Computed values

Cu2SeSnTe3Zn (#8), under biaxial strain of +3% in the (001) plane | PET-OMat-S (machine-learned potential) | wavenumber of the lowest-lying optical phonon at the Brillouin zone centre (negative if imaginary): 50.47 1/cm
L12 Fe3Ga (Pm-3m), -2% biaxial strain in the (001) plane | DFT-PBEsol | wavenumber of the lowest-lying optical phonon at the Brillouin zone centre (negative if imaginary): 186.0 1/cm
Ga4N2PSb (#160) | PET-OMAD-S (machine-learned potential) (remark: doubtful: the cells may differ in a second way, such as a distortion that only some of them made, so their differences needn't come from the stated change) | wavenumber of the lowest-lying optical phonon at the Brillouin zone centre (negative if imaginary): 21.60 1/cm
AgAlS3Zn (#8), using the AgZnGaS3 cell parameters | PET-OMAD-S (machine-learned potential) | wavenumber of the lowest-lying optical phonon at the Brillouin zone centre (negative if imaginary): 52.27 1/cm
N3NbTiZr (#44) | MACE-MPA-0 (machine-learned potential) | wavenumber of the lowest-lying optical phonon at the Brillouin zone centre (negative if imaginary): 60.94 1/cm
BeHgSi2P4 (I-4) | PET-MAD-S 1.6 (machine-learned potential) | wavenumber of the lowest-lying optical phonon at the Brillouin zone centre (negative if imaginary): 85.66 1/cm | mean κ_lat (T = 300 K): 14.00 W/mK | 300 K lattice thermal conductivity (LTC) transverse to the c axis: 14.66 W/mK | lattice contribution to the c-axis thermal conductivity at 300 K: 12.70 W/mK | κ_l,avg (300 K, no isotope scattering): 14.19 W/mK
ZrPtGeSi (Pmn21) | PET-OMat-S (machine-learned potential) | wavenumber of the lowest-lying optical phonon at the Brillouin zone centre (negative if imaginary): 61.63 1/cm
AgBr6Cs2Lu (#225) | DFT-r2SCAN | wavenumber of the lowest-lying optical phonon at the Brillouin zone centre (negative if imaginary): 11.69 1/cm